formula, space group, theory, result
Eu5O4(SeO3)2Cl3, No. 12, r²SCAN, ⟨V_Bader⟩(Eu) 15.5 Å^3; ⟨V_Bader⟩(Se) 15.1 Å^3; ⟨V_Bader⟩(Cl) 31.5 Å^3; ⟨V_Bader⟩(O) 13.7 Å^3
barium manganese tin oxide (Ba2MnSnO6), No. 225, r2SCAN+U, ⟨V_Bader⟩(Ba) 20.4 Å^3; ⟨V_Bader⟩(Mn) 6.9 Å^3; ⟨V_Bader⟩(Sn) 9.6 Å^3; ⟨V_Bader⟩(O) 12.1 Å^3
niobium ruthenium silicide (Nb2RuSi2), No. 12, r²SCAN, ⟨V_Bader⟩(Nb) 14.7 Å^3; ⟨V_Bader⟩(Ru) 17.6 Å^3; ⟨V_Bader⟩(Si) 14.4 Å^3
Rb2SiBrCl5, No. 107, r2SCAN+rVV10, ⟨V_Bader⟩(Rb) 26.3 Å^3; ⟨V_Bader⟩(Si) 4.7 Å^3; ⟨V_Bader⟩(Br) 33.4 Å^3; ⟨V_Bader⟩(Cl) 29.5 Å^3
intermetallic CaLaIn2, No. 123, r²SCAN, ⟨V_Bader⟩(Ca) 16.0 Å^3; ⟨V_Bader⟩(La) 26.2 Å^3; ⟨V_Bader⟩(In) 39.0 Å^3
Zr3RhIrAuZn3, P-6, r²SCAN, ⟨V_Bader⟩(Zr) 13.9 Å^3; ⟨V_Bader⟩(Rh) 22.3 Å^3; ⟨V_Bader⟩(Ir) 24.2 Å^3; ⟨V_Bader⟩(Au) 22.9 Å^3; ⟨V_Bader⟩(Zn) 14.7 Å^3
lanthanum rhodium selenide (La3RhSe2), No. 139, r2SCAN+rVV10, ⟨V_Bader⟩(La) 23.0 Å^3; ⟨V_Bader⟩(Rh) 32.2 Å^3; ⟨V_Bader⟩(Se) 32.8 Å^3
cesium neptunium tin selenide (CsNpSnSe3), No. 11, r2SCAN+rVV10, ⟨V_Bader⟩(Cs) 39.0 Å^3; ⟨V_Bader⟩(Np) 22.2 Å^3; ⟨V_Bader⟩(Sn) 25.6 Å^3; ⟨V_Bader⟩(Se) 39.1 Å^3